YIr2B2C (space group #139) by DFT-r2SCAN → shear modulus 70.9 GPa, Young's modulus 194 GPa, Poisson ratio 0.37, density 11.2 g/cm³, hydrostatic bulk modulus 242 GPa, universal anisotropy index 1.7
CdC4N2H4Cl2 (space group #12) by r2SCAN+rVV10 → shear modulus 10.4 GPa, Young's modulus 27.4 GPa, Poisson ratio 0.31, density 2.67 g/cm³, hydrostatic bulk modulus 22.2 GPa, universal anisotropy index 5.0
Ga2AlCrS6 (space group #15) by DFT-r2SCAN → shear modulus 47.1 GPa, Young's modulus 119 GPa, Poisson ratio 0.27, density 3.61 g/cm³, hydrostatic bulk modulus 84.4 GPa, universal anisotropy index 0.43
CoGe (space group #191) by DFT-r2SCAN → shear modulus 105 GPa, Young's modulus 264 GPa
Ta5C4N (space group #160) by DFT-r2SCAN → shear modulus 212 GPa, Young's modulus 525 GPa
Y2RuGa3 (space group #194) by DFT-r2SCAN → shear modulus 62.9 GPa, Young's modulus 158 GPa, Poisson ratio 0.25, density 7.28 g/cm³, hydrostatic bulk modulus 106 GPa, universal anisotropy index 0.33
W2Fe3Co (space group P63/mmc) by DFT-r2SCAN → shear modulus 112 GPa, Young's modulus 290 GPa, Poisson ratio 0.29, density 12.9 g/cm³, hydrostatic bulk modulus 234 GPa, universal anisotropy index 0.10
Nb2Ru5GaB2 (space group P4/mbm) by DFT-r2SCAN → shear modulus 146 GPa, Young's modulus 373 GPa, Poisson ratio 0.28, density 10.2 g/cm³, hydrostatic bulk modulus 278 GPa, universal anisotropy index 0.02